| Crystal | Symmetry | System | Theory | δ$_{IS}$ (Ir, rel. to Ir metal) [mm/s] |
|---|---|---|---|---|
| IrPdZn5 | P4/mmm | 193Ir Mössbauer spectrum | DFT-r2SCAN | 0.28 |
| Ir$_3$Rh | Pm$\bar{3}$m, cubic | 193Ir Mössbauer spectrum | DFT-r2SCAN | 0.24 |
| Ca$_2$IrPt$_3$Si$_4$ | P$\bar{4}$m2, tetragonal | 193Ir Mössbauer spectrum | DFT-r2SCAN | -0.23 |
| IrOCl3 | P42/mnm | 193Ir Mössbauer spectrum | r2SCAN+rVV10 | -0.06 |